First-principles data

We ran DFT (r2SCAN) on Cu2MgSiSe3S [Pmn21, no. 31] (elements: metals) and found that its minimum site-exchange energy of two unlike atoms is 0.25 eV.
We ran DFT (r2SCAN) on non-crystalline (SnO2)0.434(In2O3)0.205(HfO2)0.361 (remark: a learned potential made the glass) and found that its static relative permittivity is 16.795.
We ran r2SCAN+U on CdFe2PaO6 [P1, no. 1] and found that its enthalpy of formation is -2.32 eV/atom.
We ran DFT-PBEsol on TaV5Nb [P-1, no. 2] (at 20 GPa) and found that its calculated VBM–CBM gap is 0.00 eV.
We ran r2SCAN+rVV10 on C20S2F14 [C2/m, no. 12] and found that its electron effective mass along [100] is 0.95 m_0 and its electron effective mass along [010] is 2.7 m_0.
We ran r2SCAN with HSE06 band edges on Sr on K's site in KH [Fm-3m] (in equilibrium with the phases into which the crystal would decompose) and found that its formation energy in the +1 charge state with the Fermi level at the valence band maximum is -2.71 eV and its formation energy in the 0 charge state with the Fermi level at the valence band maximum is 1.57 eV.
When Zr2MoO4(PO4)2 [Pbcn, no. 60] is calculated with DFT (r2SCAN), the root-mean-square displacement of Zr along one axis at 0 K is 0.035 Å, the root-mean-square displacement of Mo along one axis at 0 K is 0.035 Å, the root-mean-square displacement of P along one axis at 0 K is 0.041 Å and the root-mean-square displacement of O along one axis at 0 K is 0.066 Å.
We ran r2SCAN+rVV10 on C16H12BrNO5S [P-1, no. 2] and found that its average electron effective mass is 12.00 m_0.
When a F dopant on an O site (FO) in inverse spinel Zn2SnO4 [Imma, no. 74] (site 8h at 0 0.02 0.23, in the growth that favours it most) is calculated with r2SCAN with HSE06 band edges, the formation energy in the +1 charge state with the Fermi level at the valence band maximum is -2.22 eV and the formation energy in the 0 charge state with the Fermi level at the valence band maximum is 0.57 eV.
We ran r2SCAN and r2SCAN+rVV10 on KAg2TaSe4 [Ama2, no. 40] and found that its high-frequency dielectric constant is 5.00, its optical index n is 2.24, its birefringence δ is 0.122, its below-bandgap Fresnel reflectance is 0.146, its electronic polarizability is 31.8 Å³ per formula unit and its maximum polar LO phonon wavenumber is 284 cm-1.
When a S-on-Zn antisite (SZn) in Zn2OS [I-42d, no. 122] is calculated with r2SCAN with HSE06 band edges (remark: further charges may be stable), the trap level E_t − E_v (2+/0) is 1.04 eV and the trap depth E_c − E_t (2+/0) is 1.52 eV.
When Sc4TiO4Se4 [C2/m] is calculated with DFT (r2SCAN) (remark: has imaginary modes), the frequency of the most unstable phonon mode is -190 cm-1.
We ran DFT (r2SCAN) on BaTb2ZnO5 [Pnma] and found that its Ba phonon band center is 97 cm-1, its Tb phonon band center is 148 cm-1, its Zn phonon band center is 197 cm-1 and its O phonon band center is 373 cm-1.
We ran r2SCAN+rVV10 on NaGa4I5 [I4/m] and found that its ΔE_hull is 100 meV per atom, its cohesive energy (E_coh) is 2.56 eV/atom, its mass per unit volume is 4.55 g/cm³ and its formation energy with SOC is -0.494 eV/atom.
When mobile holes (h⁺) in CdAlSbSe [R3m, no. 160] is calculated with r2SCAN+SOC (remark: The undoped crystal's own electrons and holes change the coefficient by 10 μV/K or more up to 10¹⁸ per cm³ at 900 K, and the second set's often at heavier doping and lower temperature too. Those values hang on the gap, and on giving electrons and holes the same relaxation time. r2SCAN usually makes a gap too narrow. HSE06 gives these bands a gap of 1.06 eV), the 900 K Seebeck coefficient when doped to 1e+18 carriers per cubic centimeter is 472 μV K⁻¹, the 900 K Seebeck coefficient when doped to 1e+19 carriers per cubic centimeter is 362 μV K⁻¹, the 900 K Seebeck coefficient when doped to 1e+20 carriers per cubic centimeter is 190 μV K⁻¹ and the 900 K Seebeck coefficient when doped to 1e+21 carriers per cubic centimeter is 80 μV K⁻¹.
When the 193Ir Mössbauer spectrum of Y5IrTe4 [I4/mmm, no. 139] is calculated with r2SCAN+rVV10, the Ir IS vs. Ir metal is 3.12 mm/s.